First-principles data

| Compound | Space group | Method | Remark | Result |
|---|---|---|---|---|
| ordered GeTe0.25Se0.75 | No. 160 | PBEsol | - | volume of the conventional unit cell (hexagonal axes) 555.4 Å³; number of atoms in the cell 24 |
| delta-AuSn | P63/mmc | PBE+D3(BJ) | - | volume of the unit cell (4 atoms) 92.54 Å³ |
| Ga3B2As4Sb | Cm | r2SCAN | - | cell volume 396.5 Å³; number of atoms in the cell 20 |
| Ru-Pt compound Ru5Pt4 | No. 139 | PET-OMAD-S (machine-learned potential) | - | cell volume 252.7 Å³; number of atoms in the cell 18; volume per atom 14.04 Å³ |
| thorium silver carbide Th3AgC | No. 63 | r2SCAN | - | unit cell volume 500.4 Å³; number of atoms in the cell 20 |
| BiFTe | No. 156 | LDA | doubtful: it relaxed to a cell whose proportions differ from the given one's by over 8% | unit cell volume (Z = 1) 69.07 Å³; volume per atom 23.02 Å³ |
| lead gallium telluride PbGa2Te4 | No. 119 | SevenNet-0 (machine-learned potential) | - | unit cell volume (14 atoms) 453.9 Å³; volume per atom 32.42 Å³ |
| AgBGeO4 | No. 82 | PBEsol | - | unit cell volume (Z = 2) 165.7 Å³ |
| Ag2AuAl | F-43m | r2SCAN | - | volume of the conventional unit cell (Z = 4) 266.7 Å³; volume per atom 16.67 Å³ |
| Ta-Pd compound Ta5Pd | No. 123 | PET-OMAD-S (machine-learned potential) | - | unit-cell volume 103.1 Å³; number of atoms in the cell 6; volume per atom 17.19 Å³ |
| Cu2InAl3 | Fmm2 | PET-OMat-S (machine-learned potential) | - | volume of the conventional unit cell (24 atoms) 388.5 Å³ |
| magnesium tantalum sulfide Mg4Ta2S9 | No. 165 | PBEsol | - | unit cell volume (Z = 2) 589.9 Å³ |
| Mg-Ti-Ir-Pt compound MgTiIrPt | No. 119 | SevenNet-l3i5 (machine-learned potential) | - | unit cell volume 122.7 Å³; number of atoms in the cell 8 |
| silver thallium gallium fluoride AgTl2GaF6 | No. 164 | r2SCAN+SOC | - | unit-cell volume 183.1 Å³; number of atoms in the cell 10 |
| magnesium iridium oxide Mg3IrO5 | No. 113 | r2SCAN | - | unit-cell volume (72 atoms) 715.7 Å³; volume per atom 9.940 Å³ |
| Ag-Al compound Ag4Al | No. 71 | SevenNet-l3i5 (machine-learned potential) | - | cell volume V (10 atoms) 174.2 Å³ |
| yttrium digermanate (Y2Ge2O7) | No. 11 | r2SCAN | - | unit cell volume 301.5 Å³; number of atoms in the cell 22; volume per atom 13.71 Å³ |
| platinum palladium silicide PtPdSi | No. 62 | r2SCAN | - | cell volume V (12 atoms) 174.5 Å³ |
| Pt-Au compound Pt3Au | No. 221 | r2SCAN | - | cell volume V 63.33 Å³; number of atoms in the cell 4 |
| Ni-Ag-Cu-Al compound NiAgCuAl | No. 47 | PBEsol | - | volume of the unit cell 51.90 Å³; number of atoms in the cell 4 |
| double perovskite BiBr6Cs2K | - | HSE06 | - | unit cell volume 1724 Å³; number of formula units Z 4 |
| L12 Ni3Pt | No. 221 | r2SCAN | - | unit cell volume 47.60 Å³; number of atoms in the cell 4 |
| Ge3O9Sn2Zr | No. 65 | r2SCAN | - | unit cell volume (Z = 2) 408.7 Å³ |
| Au2CdPbS2Se2 | No. 42 | HSE06 | - | volume of the unit cell 851.5 Å³; number of formula units Z 4 |
| AuClCuI | No. 25 | SevenNet-0+D3(BJ) (machine-learned potential) | - | unit cell volume 91.42 Å³; number of formula units Z 1 |
| rubidium tin oxide Rb2Sn2O3 | No. 199 | r2SCAN | - | cell volume V 650.2 Å³; number of atoms in the cell 28 |
| beta-tin-type indium monoantimonide | No. 119 | LDA | - | unit cell volume (Z = 2) 104.3 Å³; volume per atom 26.07 Å³ |
| SrPdZn | Pnma | r2SCAN | - | volume of the unit cell 266.5 Å³; number of atoms in the cell 12 |
| YAu3 | Pm-3n | r2SCAN | - | cell volume (Z = 2) 159.8 Å³ |
| Zr-Cu-Al compound ZrCu4Al | No. 191 | r2SCAN | - | cell volume V 84.96 Å³; number of atoms in the cell 6; volume per atom 14.16 Å³ |
| chromium titanium carbide Cr4TiC5 | No. 166 | PET-OMat-S (machine-learned potential) | - | cell volume (hexagonal axes, 30 atoms) 263.0 Å³; volume per atom 8.768 Å³ |
| PtAl2 | P4/mmm | r2SCAN | - | unit-cell volume (Z = 1) 52.33 Å³ |